## tetragonal Li₂CaOSe (P4/mmm)
DFT (r2SCAN) results
cell volume V: 77.32 Å³
number of atoms in the cell: 5
volume per atom: 15.46 Å³

## Ni2GeSi (P21/m)
DFT (r2SCAN) results
unit-cell volume (8 atoms): 100.9 Å³

## Tl3Ca2NpSe6 (C2/m)
r²SCAN+rVV10 results
conventional cell volume (Z = 2): 689.0 Å³
volume per atom: 28.71 Å³

## hexagonal Mo₃ReS₈ (P6̄m2)
GFN1-xTB (tight binding) results
remark: doubtful: it relaxed to a cell whose proportions differ from the given one's by over 8%
volume of the unit cell (12 atoms): 213.0 Å³

## monoclinic SrIrO₄ (P2₁/c)
DFT (r2SCAN) results
unit cell volume: 352.6 Å³
number of formula units Z: 4
volume per atom: 14.69 Å³

## monoclinic TiSnPt₂Se₈ (P2/m)
r²SCAN+rVV10 results
unit cell volume (12 atoms): 276.5 Å³

## rhombohedral CoNi₂Cu₂ (R3̄m)
PET-OMat-S (machine-learned potential) results
conventional cell volume (hexagonal axes): 167.3 Å³
number of formula units Z: 3

## tetragonal CsScO₂ (I4̄2d)
r²SCAN+rVV10 results
cell volume (16 atoms): 325.4 Å³

## orthorhombic V₃BO₆ (Pnma)
r²SCAN+U results
unit-cell volume: 386.4 Å³
number of formula units Z: 4

## ZrTa4C5 (C2/m)
DFT (PBEsol) results
volume of the conventional unit cell: 224.8 Å³
number of formula units Z: 2

## tetragonal SnMgO₂ (P4mm)
r²SCAN+D3(BJ) results
cell volume V (4 atoms): 68.93 Å³
volume per atom: 17.23 Å³

## Rb3ZnF6 (P-1)
PET-MAD-S 1.6 (machine-learned potential) results
unit-cell volume: 180.9 Å³
number of formula units Z: 1
volume per atom: 18.09 Å³

## Fe3PtPdNi7 (Fmmm)
DFT (r2SCAN) results
unit-cell volume (96 atoms): 1127 Å³

## monoclinic Ga₂PSb (Cm)
DFT (r2SCAN) results
unit cell volume: 388.7 Å³
number of formula units Z: 4
volume per atom: 24.29 Å³

## tetragonal Cu₂HgI₄ (P4̄2m)
PBE+D3(BJ) results
cell volume (Z = 1): 230.3 Å³

## YBiO4 (C2/c)
r²SCAN+D3(BJ) results
volume of the unit cell: 313.3 Å³
number of atoms in the cell: 24
volume per atom: 13.06 Å³

## tetragonal ordered Sn₀.₂Ge₀.₈S (I4/mmm)
DFT (PBE) results
cell volume V (20 atoms): 429.5 Å³

## monoclinic LuBi₃Mo₄N₁₂ (C2)
PET-OMAD-S (machine-learned potential) results
volume of the conventional unit cell (Z = 2): 602.2 Å³

## hexagonal UO₃ (P6/mmm)
r²SCAN+U results
volume of the conventional unit cell: 54.24 Å³
number of formula units Z: 1

## SrAg2RuF8 (P2/m)
DFT (r2SCAN) results
unit cell volume: 177.6 Å³
number of atoms in the cell: 12

## Be2(BO3)(OH) (Pbca)
r²SCAN+D3 results
cell volume V: 515.8 Å³
number of atoms in the cell: 64
volume per atom: 8.060 Å³

## tetragonal TaPdGe (P4/nmm)
DFT (r2SCAN) results
cell volume V: 101.2 Å³
number of formula units Z: 2

## rhombohedral YAlO₃ (R3m)
PBE+D3(BJ) results
cell volume (hexagonal axes, Z = 3): 188.8 Å³

## orthorhombic ZrMoN₂ (Amm2)
DFT (PBEsol) results
volume of the conventional unit cell: 174.5 Å³
number of atoms in the cell: 16

## orthorhombic Ca₃Ni₄Si₄ (Immm)
DFT (r2SCAN) results
unit cell volume: 375.8 Å³
number of atoms in the cell: 22

## hexagonal CuYIn (P6₃/mmc)
hybrid DFT (HSE06) results
cell volume V: 131.2 Å³
number of formula units Z: 2
volume per atom: 21.87 Å³

## rhombohedral Ti₂V₃Fe (R3̄m)
HSEsol results
unit-cell volume (hexagonal axes): 242.6 Å³
number of atoms in the cell: 18

## TaIr2Al3 (P4/mmm)
PET-OMat-S (machine-learned potential) results
volume of the unit cell (6 atoms): 88.50 Å³

## orthorhombic Pt₂Sn (Pnma)
DFT (r2SCAN) results
unit cell volume (Z = 4): 209.4 Å³
volume per atom: 17.45 Å³

## tetragonal TaMoO₄ (I4₁md)
PET-OMAD-S (machine-learned potential) results
unit cell volume (24 atoms): 270.8 Å³
volume per atom: 11.28 Å³

## trigonal NaAg₂Te₂ (P3̄m1)
DFT (r2SCAN) results
volume of the conventional unit cell: 137.4 Å³
number of formula units Z: 1
volume per atom: 27.48 Å³

## orthorhombic MnFe₃CoNi₃ (Imm2)
MACE-MPA-0 (machine-learned potential) results
cell volume V (16 atoms): 184.1 Å³
volume per atom: 11.51 Å³